Calculated properties

[r2SCAN+rVV10] Ca11InSb9 (Iba2): electrons per atom (filled shells, In 5s) = 1.2, band centre from the valence band top (filled shells, In 5s) = -6.25 eV, electrons per atom (filled shells, In 5p) = 2.2, electrons per atom (filled shells, Sb 5s) = 1.7, band centre from the valence band top (filled shells, Sb 5s) = -8.76 eV, electrons per atom (filled shells, Sb 5p) = 4.6
[r2SCAN with HSE06 band edges] triclinic CaSi2O5, Cl_{O} defect, 2i position, fractional coordinates 0.07, 0.2, 0.39: transition level above valence band (+1/-1) = 4.98 eV, transition level below conduction band (+1/-1) = 1.95 eV